Calculated properties

Q: What does r2SCAN give for Zn2Ga7Al2 (space group C2/m)?
A: The CIE 1976 lightness is 94, the a* coordinate in CIELAB color space is 0.00, the b* is 0.00 and the CIELAB chroma is 0.00.

Q: What does LDA give for double perovskite Sr2CoNbO6 (space group Fm-3m) (remark: doubtful)?
A: The electron effective mass m* is 0.45 m₀.

Q: What does r²SCAN+rVV10 give for Ag16Hg7MnSn8Se8S24 (space group Cm)?
A: The heat of formation is -0.31 eV per atom.

Task: estimate the r2SCAN result for Mg2InNbN4 (space group Pmn2_1) (remark: signs depend on the cell's orientation).
Answer: piezoelectric constant d15 3.0 pC/N, piezoelectric constant d24 4.4 pC/N, piezoelectric constant d31 5.4 pC/N, piezoelectric constant d32 4.4 pC/N and piezoelectric constant d33 -12.5 pC/N

Task: estimate the r2SCAN result for the (100) face of SrGeV2O8 (space group C2/m) (8.4 Å thick layer).
Answer: surface electron affinity (EA) 5.48 eV

Task: estimate the r²SCAN with spin–orbit coupling result for CB electrons in CsAsF6 (space group R-3).
Answer: thermopower at 900 K for a doping level of 1e+18 cm⁻³ -623 μV K⁻¹, thermopower at 900 K for a doping level of 1e+19 cm⁻³ -425 μV K⁻¹, thermopower at 900 K for a doping level of 1e+20 cm⁻³ -233 μV K⁻¹ and thermopower at 900 K for a doping level of 1e+21 cm⁻³ -75 μV K⁻¹

Q: What does HSE06+BSE give for LaAlWO6 (space group P312) (remark: doubtful)?
A: The exciton binding energy (lowest direct state) is 0.813 eV, the lowest dipole-allowed exciton energy is 3.924 eV and the index of refraction n at a wavelength of 589 nm accounting for electron-hole attraction is 2.176.

Task: estimate the r²SCAN+rVV10 and r²SCAN result for Cu3TaTe3Se (space group R3m).
Answer: frequency of the strongest Raman-active phonon 193 1/cm, percentage share of the strongest Raman line in the spectrum's area 55, Raman scattering efficiency S of the strongest mode 6700 ×10⁻⁹ per cm per sr, combined scattering efficiency of all Raman-active modes 12000 ×10⁻⁹ per cm per sr and isotropic average of the electronic dielectric tensor 8.34